First-principles data

When RbCuGeF6 (P312, #149) is calculated with PBE0, the conventional cell volume (9 atoms) is 156.7 Å³.
When LaScOSe2 (P4/nmm, #129) is calculated with MACE-MPA-0 (machine-learned potential), the cell volume (Z = 2) is 222.7 Å³.
We ran r²SCAN on manganese selenide (P63mc, #186) and found that its unit cell volume (4 atoms) is 100.0 Å³ and its volume per atom is 25.01 Å³.
We ran GGA-PBEsol on InGa5PSb5 (P3m1, #156) and found that its unit cell volume (12 atoms) is 337.1 Å³.
We ran r²SCAN on sigma-phase W2Os and found that its conventional cell volume is 462.0 Å³, its number of atoms in the cell is 30 and its volume per atom is 15.40 Å³.
We ran HSE on ScLu2AlO6 (C2/m) and found that its volume of the conventional unit cell is 222.9 Å³ and its number of atoms in the cell is 20.
When gallium vanadate (C2/m, #12) is calculated with r2SCAN+U, the unit cell volume is 562.6 Å³, the number of atoms in the cell is 48 and the volume per atom is 11.72 Å³.
When NbNiSi (Pnma, #62) is calculated with r²SCAN, the volume of the unit cell is 160.5 Å³ and the number of atoms in the cell is 12.
When Ba2SrCaF8 (I4/mmm, #139) is calculated with SCAN, the unit-cell volume (24 atoms) is 408.7 Å³ and the volume per atom is 17.03 Å³.
We ran GGA-PBEsol on ε-FeSi-type nickel monosilicide and found that its unit-cell volume is 89.20 Å³, its number of formula units Z is 4 and its volume per atom is 11.15 Å³.
When LaGa2Bi (P4/mmm, #123) is calculated with r2SCAN+rVV10, the unit cell volume (Z = 1) is 99.24 Å³.
We ran r²SCAN on Hf (Fm-3m) and found that its unit-cell volume (4 atoms) is 89.72 Å³.